Simulation summary

K2NaAlP2 in Ibam, orthorhombic, mobile holes (h⁺); r2SCAN with spin–orbit coupling; absolute Seebeck coefficient S(T = 600 K) at doping level N = 1e+18 cm⁻³ 707 μV K⁻¹; absolute Seebeck coefficient S(T = 600 K) at doping level N = 1e+19 cm⁻³ 508 μV K⁻¹; absolute Seebeck coefficient S(T = 600 K) at doping level N = 1e+20 cm⁻³ 310 μV K⁻¹; absolute Seebeck coefficient S(T = 600 K) at doping level N = 1e+21 cm⁻³ 123 μV K⁻¹
Ba(OH)2·H2O in Pmc21, orthorhombic, mobile holes (h⁺); HSE06 with spin–orbit coupling; absolute Seebeck coefficient S(T = 600 K) at doping level N = 1e+18 cm⁻³ 832 μV K⁻¹; absolute Seebeck coefficient S(T = 600 K) at doping level N = 1e+19 cm⁻³ 634 μV K⁻¹; absolute Seebeck coefficient S(T = 600 K) at doping level N = 1e+20 cm⁻³ 436 μV K⁻¹; absolute Seebeck coefficient S(T = 600 K) at doping level N = 1e+21 cm⁻³ 244 μV K⁻¹
KZn2(BO3)Cl2 in R32, holes; HSE06 with spin–orbit coupling; absolute Seebeck coefficient S(T = 600 K) at doping level N = 1e+18 cm⁻³ 735 μV K⁻¹; absolute Seebeck coefficient S(T = 600 K) at doping level N = 1e+19 cm⁻³ 536 μV K⁻¹; absolute Seebeck coefficient S(T = 600 K) at doping level N = 1e+20 cm⁻³ 338 μV K⁻¹; absolute Seebeck coefficient S(T = 600 K) at doping level N = 1e+21 cm⁻³ 142 μV K⁻¹
CdIn2S4 (cadmium thioindate) in Fd-3m, cubic, mobile holes (h⁺); r2SCAN with spin–orbit coupling; absolute Seebeck coefficient S(T = 600 K) at doping level N = 1e+18 cm⁻³ 797 μV K⁻¹; absolute Seebeck coefficient S(T = 600 K) at doping level N = 1e+19 cm⁻³ 599 μV K⁻¹; absolute Seebeck coefficient S(T = 600 K) at doping level N = 1e+20 cm⁻³ 401 μV K⁻¹; absolute Seebeck coefficient S(T = 600 K) at doping level N = 1e+21 cm⁻³ 204 μV K⁻¹
hexagonal trisodium antimonide in P63/mmc, hexagonal, conduction-band electrons; r2SCAN with spin–orbit coupling; absolute Seebeck coefficient S(T = 600 K) at doping level N = 1e+18 cm⁻³ -321 μV K⁻¹; absolute Seebeck coefficient S(T = 600 K) at doping level N = 1e+19 cm⁻³ -146 μV K⁻¹; absolute Seebeck coefficient S(T = 600 K) at doping level N = 1e+20 cm⁻³ -50 μV K⁻¹
ordered Bi2Te0.5S2.5 in C2/m, monoclinic, conduction-band electrons; HSE06 with spin–orbit coupling; absolute Seebeck coefficient S(T = 600 K) at doping level N = 1e+18 cm⁻³ -254 μV K⁻¹; absolute Seebeck coefficient S(T = 600 K) at doping level N = 1e+19 cm⁻³ -281 μV K⁻¹; absolute Seebeck coefficient S(T = 600 K) at doping level N = 1e+20 cm⁻³ -116 μV K⁻¹
AuN2Te in P-1, holes; HSE06 with spin–orbit coupling; absolute Seebeck coefficient S(T = 600 K) at doping level N = 1e+18 cm⁻³ 595 μV K⁻¹; absolute Seebeck coefficient S(T = 600 K) at doping level N = 1e+19 cm⁻³ 397 μV K⁻¹; absolute Seebeck coefficient S(T = 600 K) at doping level N = 1e+20 cm⁻³ 200 μV K⁻¹; absolute Seebeck coefficient S(T = 600 K) at doping level N = 1e+21 cm⁻³ 43 μV K⁻¹
KHgF3 in Pm-3m, cubic, mobile holes (h⁺); HSE06 with spin–orbit coupling; absolute Seebeck coefficient S(T = 600 K) at doping level N = 1e+18 cm⁻³ 732 μV K⁻¹; absolute Seebeck coefficient S(T = 600 K) at doping level N = 1e+19 cm⁻³ 533 μV K⁻¹; absolute Seebeck coefficient S(T = 600 K) at doping level N = 1e+20 cm⁻³ 335 μV K⁻¹; absolute Seebeck coefficient S(T = 600 K) at doping level N = 1e+21 cm⁻³ 138 μV K⁻¹